First-principles data

According to r²SCAN, the 119Sn Mössbauer effect in rhombohedral YMg2Ag2Sn2 in R-3m, #166 has an isomer shift against CaSnO3 or SnO2 (Sn) of 1.86 mm/s, a quadrupole splitting (Sn) of -0.42 mm/s, a field gradient Vzz (Sn) of 5.02 ×10²¹ V/m² and a field gradient's asymmetry (Sn) of 0.00.

According to HSE06, orthorhombic K2CuVS4 in Fddd, #70 has a least vertical distance from the electrons' band to the next, near its edge, in HSE06, up to 5 eV of 0.00 eV and a mean mass of the heavier carrier in HSE06 of 3.14 mₑ.

At the HSE06 level, tetragonal GeTi4C4Sn in I-4, #82 shows a theoretical band gap of 1.0 eV.

According to r2SCAN with HSE06 band edges, a sulfur monovacancy (V_S) in tetragonal CuHg2BS4 in I-4, #82 (optimal growth conditions for forming the defect) (remark: further charges may be stable) has a formation energy with Fermi level in mid gap of 0.49 eV.

According to r2SCAN+rVV10, monoclinic Ba2Sb3 (10-1) in P21/c, #14 (Sb-terminated, with 4 Sb beneath, from the bulk band edges) has a surface electron affinity of 3.2 eV.

According to r²SCAN, tetragonal LiTlS2 in I-42d, #122 has an energy above hull of 0.0 meV/atom, a cohesive energy of 3.15 eV/atom, a density of 4.81 g/cm³ and a formation energy with spin-orbit coupling of -0.756 eV/atom.

According to GW (G0W0@HSE06), CdSnSbP in Cc has a theoretical band gap of 0.7 eV.

At the HSE06 level, monoclinic HfSiGe2O8 in C2/m, #12 (C2/m configuration, 67% heteroatomic pairs) shows a lattice constant a of 8.771 Å, a lattice constant b of 5.871 Å, a lattice constant c of 4.466 Å, a density of 6.932 g/cm³ and a mean distance to the nearest neighbour of 1.839 Å.